When As₂O₃ [Pna2₁, orthorhombic] is calculated with r2SCAN, the total magnetic moment is 0.00 μB per formula unit.